Calculated properties

Compound; Symmetry; Theory; Result
K5AgO2Se; P4/mmm; r²SCAN+rVV10; "electric field gradient Vzz at Ag -26.1 ×10²¹ V/m²; EFG asymmetry parameter η at the Ag site 0.00; electric field gradient Vzz at O 8.76 ×10²¹ V/m²; EFG asymmetry parameter η at the O site 0.00; modulus of the oxygen nuclear quadrupole coupling e²Qq/h 5.42 MHz; max. NQR freq. (O) 1.63 MHz"
Rb₂(OH)I; P2₁/m; r²SCAN+rVV10; "electric field gradient Vzz at O 14.2 ×10²¹ V/m²; EFG asymmetry parameter η at the O site 0.04; modulus of the oxygen nuclear quadrupole coupling e²Qq/h 8.77 MHz; max. NQR freq. (O) 2.63 MHz; electric field gradient Vzz at H 4.56 ×10²¹ V/m²; EFG asymmetry parameter η at the H site 0.00"
Mn₂GaC; R3m; r2SCAN; "electric field gradient Vzz at Ga -9.00 ×10²¹ V/m²; EFG asymmetry parameter η at the Ga site 0.00; modulus of the gallium nuclear quadrupole coupling e²Qq/h 37.2 MHz; max. NQR freq. (Ga) 18.6 MHz; electric field gradient Vzz at C 0.52 ×10²¹ V/m²; EFG asymmetry parameter η at the C site 0.00"
Sr₂InGaN; P2₁/m; r²SCAN+rVV10; "electric field gradient Vzz at In -15.6 ×10²¹ V/m²; EFG asymmetry parameter η at the In site 0.90; modulus of the indium nuclear quadrupole coupling e²Qq/h 291 MHz; max. NQR freq. (In) 45.1 MHz; electric field gradient Vzz at Ga -14.9 ×10²¹ V/m²; EFG asymmetry parameter η at the Ga site 0.54"
Cs₂NbI₅Br; I4mm; r²SCAN+rVV10; "electric field gradient Vzz at Cs -1.70 ×10²¹ V/m²; EFG asymmetry parameter η at the Cs site 0.62; modulus of the cesium nuclear quadrupole coupling e²Qq/h 0.141 MHz; max. NQR freq. (Cs) 0.029 MHz; electric field gradient Vzz at Nb 9.19 ×10²¹ V/m²; EFG asymmetry parameter η at the Nb site 0.00"
La5ScMg2; I4/mmm; r2SCAN; "electric field gradient Vzz at Sc -1.78 ×10²¹ V/m²; EFG asymmetry parameter η at the Sc site 0.00; modulus of the scandium nuclear quadrupole coupling e²Qq/h 9.49 MHz; max. NQR freq. (Sc) 2.03 MHz; electric field gradient Vzz at Mg -0.14 ×10²¹ V/m²; EFG asymmetry parameter η at the Mg site 0.18"
Sc2W3O12; Pbcn; r2SCAN; "electric field gradient Vzz at Sc 0.46 ×10²¹ V/m²; EFG asymmetry parameter η at the Sc site 0.31; modulus of the scandium nuclear quadrupole coupling e²Qq/h 2.45 MHz; max. NQR freq. (Sc) 0.519 MHz"
KAg₂SnF₈; P2/m; r2SCAN; "electric field gradient Vzz at K 2.09 ×10²¹ V/m²; EFG asymmetry parameter η at the K site 0.80; modulus of the potassium nuclear quadrupole coupling e²Qq/h 3.04 MHz; max. NQR freq. (K) 1.68 MHz; electric field gradient Vzz at Ag 8.65 ×10²¹ V/m²; EFG asymmetry parameter η at the Ag site 0.72"
Cs₂NaYBr₆; P2₁/c; r²SCAN+rVV10; "electric field gradient Vzz at Cs -1.08 ×10²¹ V/m²; EFG asymmetry parameter η at the Cs site 0.89; modulus of the cesium nuclear quadrupole coupling e²Qq/h 0.090 MHz; max. NQR freq. (Cs) 0.018 MHz; electric field gradient Vzz at Na 0.023 ×10²¹ V/m²; EFG asymmetry parameter η at the Na site 0.25"
Ca₈P₂N₃; C2/m; r2SCAN; "electric field gradient Vzz at P -2.71 ×10²¹ V/m²; EFG asymmetry parameter η at the P site 0.32"
Ba₂OS; Cmc2₁; r²SCAN+rVV10; "electric field gradient Vzz at O -1.97 ×10²¹ V/m²; EFG asymmetry parameter η at the O site 0.95; modulus of the oxygen nuclear quadrupole coupling e²Qq/h 1.22 MHz; max. NQR freq. (O) 0.324 MHz; electric field gradient Vzz at S -1.66 ×10²¹ V/m²; EFG asymmetry parameter η at the S site 0.61"
Ag₂MgO₄; I4₁/a; r2SCAN; "electric field gradient Vzz at Ag 4.82 ×10²¹ V/m²; EFG asymmetry parameter η at the Ag site 0.50; electric field gradient Vzz at Mg 2.09 ×10²¹ V/m²; EFG asymmetry parameter η at the Mg site 0.00; modulus of the magnesium nuclear quadrupole coupling e²Qq/h 10.1 MHz; max. NQR freq. (Mg) 3.02 MHz"
Y₄ZnAl₃; P4/mmm; r2SCAN; "electric field gradient Vzz at Zn 1.53 ×10²¹ V/m²; EFG asymmetry parameter η at the Zn site 0.00; modulus of the zinc nuclear quadrupole coupling e²Qq/h 4.53 MHz; max. NQR freq. (Zn) 1.36 MHz"
Tl₃ThNp₂Te₆; C2/m; r²SCAN+rVV10; "electric field gradient Vzz at Th -2.55 ×10²¹ V/m²; EFG asymmetry parameter η at the Th site 0.17; modulus of the thorium nuclear quadrupole coupling e²Qq/h 192 MHz; max. NQR freq. (Th) 57.3 MHz"
Y₄P₂SeS; P2/m; r2SCAN; "electric field gradient Vzz at Se -1.05 ×10²¹ V/m²; EFG asymmetry parameter η at the Se site 0.77; electric field gradient Vzz at S -0.33 ×10²¹ V/m²; EFG asymmetry parameter η at the S site 0.93; modulus of the sulfur nuclear quadrupole coupling e²Qq/h 0.554 MHz; max. NQR freq. (S) 0.314 MHz"
Ra₂Mn(OH)₆; P2₁/c; r²SCAN+U; "electric field gradient Vzz at Ra 14.2 ×10²¹ V/m²; EFG asymmetry parameter η at the Ra site 0.52; electric field gradient Vzz at Mn 5.39 ×10²¹ V/m²; EFG asymmetry parameter η at the Mn site 0.43; modulus of the manganese nuclear quadrupole coupling e²Qq/h 43.0 MHz; max. NQR freq. (Mn) 12.5 MHz"
Sc₄MgRu₃; P4/mmm; r2SCAN; "electric field gradient Vzz at Mg -0.37 ×10²¹ V/m²; EFG asymmetry parameter η at the Mg site 0.00; modulus of the magnesium nuclear quadrupole coupling e²Qq/h 1.79 MHz; max. NQR freq. (Mg) 0.536 MHz"
Sr₂YPd₄Ge₃; P-4m2; r2SCAN; "electric field gradient Vzz at Sr 2.73 ×10²¹ V/m²; EFG asymmetry parameter η at the Sr site 0.26; modulus of the strontium nuclear quadrupole coupling e²Qq/h 20.1 MHz; max. NQR freq. (Sr) 3.34 MHz; electric field gradient Vzz at Y 8.89 ×10²¹ V/m²; EFG asymmetry parameter η at the Y site 0.00"
KAuI₂Br; I4/mmm; r²SCAN+rVV10; "electric field gradient Vzz at K -0.113 ×10²¹ V/m²; EFG asymmetry parameter η at the K site 0.00; modulus of the potassium nuclear quadrupole coupling e²Qq/h 0.165 MHz; max. NQR freq. (K) 0.083 MHz; electric field gradient Vzz at I 81.0 ×10²¹ V/m²; EFG asymmetry parameter η at the I site 0.04"
cubic PbZrO3; Pm-3m; r2SCAN; "electric field gradient Vzz at Pb 0.00 ×10²¹ V/m²; electric field gradient Vzz at Zr 0.00 ×10²¹ V/m²; electric field gradient Vzz at O -3.09 ×10²¹ V/m²; EFG asymmetry parameter η at the O site 0.00; modulus of the oxygen nuclear quadrupole coupling e²Qq/h 1.91 MHz; max. NQR freq. (O) 0.574 MHz"
LiPuHfS₄; Imma; r2SCAN; "electric field gradient Vzz at Li 0.019 ×10²¹ V/m²; EFG asymmetry parameter η at the Li site 0.05; modulus of the lithium nuclear quadrupole coupling e²Qq/h 0.018 MHz; max. NQR freq. (Li) 0.009 MHz; electric field gradient Vzz at Hf -8.19 ×10²¹ V/m²; EFG asymmetry parameter η at the Hf site 0.21"
LaScNi₂Al₄; Amm2; r2SCAN; "electric field gradient Vzz at La 7.81 ×10²¹ V/m²; EFG asymmetry parameter η at the La site 0.20; modulus of the lanthanum nuclear quadrupole coupling e²Qq/h 38.9 MHz; max. NQR freq. (La) 8.30 MHz; electric field gradient Vzz at Sc -4.03 ×10²¹ V/m²; EFG asymmetry parameter η at the Sc site 0.51"
Ra₂H₂Po; I4/mmm; r²SCAN+rVV10; "electric field gradient Vzz at Po 13.5 ×10²¹ V/m²; EFG asymmetry parameter η at the Po site 0.00"
FeCo₂RhN; P4/mmm; r2SCAN; "electric field gradient Vzz at Rh 0.10 ×10²¹ V/m²; EFG asymmetry parameter η at the Rh site 0.00; electric field gradient Vzz at N 0.53 ×10²¹ V/m²; EFG asymmetry parameter η at the N site 0.00; modulus of the nitrogen nuclear quadrupole coupling e²Qq/h 0.262 MHz; max. NQR freq. (N) 0.196 MHz"
FeIr₃; I4/mmm; r2SCAN; "electric field gradient Vzz at Fe -1.85 ×10²¹ V/m²; EFG asymmetry parameter η at the Fe site 0.00"
Y₂Cr₃O₁₂; Fddd; r2SCAN; "electric field gradient Vzz at Y 5.18 ×10²¹ V/m²; EFG asymmetry parameter η at the Y site 0.30"
Li₂EuSiS₄; I-42m; r2SCAN; "electric field gradient Vzz at Li 0.189 ×10²¹ V/m²; EFG asymmetry parameter η at the Li site 0.00; modulus of the lithium nuclear quadrupole coupling e²Qq/h 0.183 MHz; max. NQR freq. (Li) 0.092 MHz; electric field gradient Vzz at Eu -2.78 ×10²¹ V/m²; EFG asymmetry parameter η at the Eu site 0.00"
Li4RaN2; I41/amd; r2SCAN; "electric field gradient Vzz at Ra -53.3 ×10²¹ V/m²; EFG asymmetry parameter η at the Ra site 0.00; electric field gradient Vzz at N -1.11 ×10²¹ V/m²; EFG asymmetry parameter η at the N site 0.92; modulus of the nitrogen nuclear quadrupole coupling e²Qq/h 0.549 MHz; max. NQR freq. (N) 0.537 MHz"
KTl₂RhCl₆; P2₁/c; r²SCAN+rVV10; "electric field gradient Vzz at Rh -0.79 ×10²¹ V/m²; EFG asymmetry parameter η at the Rh site 0.10"
Zr2TaGe2; P4/mbm; r2SCAN; "electric field gradient Vzz at Zr -4.18 ×10²¹ V/m²; EFG asymmetry parameter η at the Zr site 0.61; modulus of the zirconium nuclear quadrupole coupling e²Qq/h 17.8 MHz; max. NQR freq. (Zr) 5.02 MHz; electric field gradient Vzz at Ta 0.57 ×10²¹ V/m²; EFG asymmetry parameter η at the Ta site 0.00"
stannite-type CuZn₂GaS₄; -; r2SCAN; "electric field gradient Vzz at S 5.68 ×10²¹ V/m²; EFG asymmetry parameter η at the S site 0.56; modulus of the sulfur nuclear quadrupole coupling e²Qq/h 9.54 MHz; max. NQR freq. (S) 5.01 MHz"
Mg₂In; Immm; r2SCAN; "electric field gradient Vzz at Mg -0.15 ×10²¹ V/m²; EFG asymmetry parameter η at the Mg site 0.57; modulus of the magnesium nuclear quadrupole coupling e²Qq/h 0.739 MHz; max. NQR freq. (Mg) 0.210 MHz; electric field gradient Vzz at In 6.89 ×10²¹ V/m²; EFG asymmetry parameter η at the In site 0.28"